{"formula": "TiV₅Mo₄", "sg": "P4/mmm, tetragonal", "xc": "r2SCAN meta-GGA", "total magnetic moment per atom [μB per atom]": 0.19}
{"formula": "ScZr₃Al₈", "sg": "R3m, rhombohedral", "xc": "r2SCAN meta-GGA", "total magnetic moment per atom [μB per atom]": 0.03}
{"formula": "WCrAl", "sg": "Pnma, orthorhombic", "xc": "r2SCAN meta-GGA", "total magnetic moment per atom [μB per atom]": 0.00}
{"formula": "B2 ReAl", "xc": "r2SCAN meta-GGA", "total magnetic moment per atom [μB per atom]": 0.00}
{"formula": "eta-Ti₃Zn₃O", "xc": "r2SCAN meta-GGA", "total magnetic moment per atom [μB per atom]": 0.00}
{"formula": "FeBe₃", "sg": "P4/mmm, tetragonal", "case": "-0.8% [110] uniaxial strain", "xc": "r2SCAN meta-GGA", "remark": "not the ground state", "total magnetic moment per atom [μB per atom]": 0.00}
{"formula": "Tl₃UPu₃Te₈", "sg": "R-3m, rhombohedral", "xc": "r²SCAN+rVV10", "total magnetic moment per atom [μB per atom]": 0.00}
{"formula": "Al₄SbAs₃", "sg": "P-43m, cubic", "xc": "HSEsol", "total magnetic moment per atom [μB per atom]": 0.00}